With r2SCAN with HSE06 band edges, we obtain for fluorine incorporated on the sulfur sublattice in Th2S5 [Pbcn, #60] (site 4c at 0 0.75 0.25) (remark: further charges may be stable) a transition level (+/−) above Ev of 2.10 eV and a transition level (+/−) below Ec of 0.63 eV. With r2SCAN, we obtain for PdSnSb [F-43m, #216] a N(EF) with SOC of 0.57 per eV per atom. Calculations on BaSrCa3O5 [Cm, #8] with PBEsol yield a static εr of 29.9. With HSE06 with spin–orbit coupling, we obtain for AuTe2Cl [Cmcm] an undoped thermopower at 300 K with ∇T along a of 27 μV/K, an undoped thermopower at 600 K with ∇T along a of 40 μV/K and an undoped thermopower at 900 K with ∇T along a of 38 μV/K. Calculations on ScCu2Zn10 [Fmmm, #69] with r2SCAN yield a Cu quadrupolar coupling magnitude of 8.10 MHz and a frequency of the uppermost Cu NQR line of 4.26 MHz. With r2SCAN, we obtain for CrRuP [Pnma, #62] an electron DOS effective mass of 2.4 m₀, a 300 K effective density of conduction-band states NC of 9.4e+19 per cm³, an energy of the next same-spin conduction band above the lowest conduction band of 0.29 eV, an effective mass (holes) of 0.91 m₀, an effective hole mass for density of states calculations of 1.0 m₀ and a 300 K effective density of valence-band states NV of 2.7e+19 per cm³. Calculations on Zr3Te4S2 [P3m1, #156] with r2SCAN+rVV10 yield an average Bader charge of Zr of 1.89 e, an average Bader charge of Te of -0.84 e and an average Bader charge of S of -1.16 e. With r2SCAN, we obtain for Ca2Ni3GaSi4 [P-4m2, #115] a ΔEf of -0.58 eV per atom. Calculations on BaMgZn2In2 [P-3m1, #164] with r2SCAN yield an average Bader volume per Ba atom of 30.3 Å^3, an average Bader volume per Mg atom of 7.5 Å^3, an average Bader volume per Zn atom of 24.6 Å^3 and an average Bader volume per In atom of 32.6 Å^3. Calculations on ScCrZn4 [F-43m, #216] with r2SCAN yield a ħω_p (intraband, unscreened) of 3.00 eV, an energy of the lowest plasmon mode of 13.67 eV, an opaque-surface solar absorptance α_sol of 44 %, a daylight transmission at 10 nm thickness of 19 % and an average interband contribution to Im(ε) in the 800–2500 nm range of 26. Calculations on ordered Ta0.25Nb0.75Mn2 [P1, #1] with r2SCAN yield a bulk modulus B of 96 GPa. Calculations on Zn4SSe2Te [R3m, #160] with PBEsol yield an atomic volume of 22.9 A^3/atom. With r2SCAN+rVV10, we obtain for tetragonal ZrGeO4(001) grown on rhombohedral Ga2O3(10-11) a work of separation (WoS) of 1.45 J m⁻², a shortest nearest-neighbour distance across the interface of 1.85 Å and a dipole-induced potential shift at the interface of -0.628 eV. With HSE06, we obtain for a neutral sulfur vacancy (next to 1 Ca and 5 Pb) in CaPb4S5 [I4/m, #87] (30-atom cell) a calculated widest gap in the density of states around EF of 0.889 eV and a calculated energy of the lowest unoccupied state relative to the highest occupied state of 0.889 eV. Calculations on Ge(001)/NiGe(212) heterointerface with S atoms occupying Ge sites (1.55×10¹⁴ per cm²) with r2SCAN (remark: a nearly equal site gives another shift; the contact is strongly strained; an idealized interface; this method failed its lab check) yield a relative energy when substituting for Ge in the bulk-like region of Ge (main interface site = 0) of 1.73 eV, an energy of the interstitial configuration in the interior of germanium, measured from the primary interface site of 1.84 eV, a substitutional impurity energy in the seventh atomic plane of germanium, referenced to the principal interface site of 1.62 eV, an energy for Ge-site substitution in the third atomic layer of Ge with respect to the main interfacial site of 0.63 eV, an energy change on moving the impurity from the main interface site to a substitutional site in the first germanium atomic layer of 0.00 eV and an energy at the Ge site in the second atomic layer of NiGe relative to the main interface site of 0.05 eV. Calculations on Ag3SbF12 [P-1] with r2SCAN (remark: may be too low, without LO-TO splitting) yield an upper limit of the phonon spectrum of 676 cm^-1.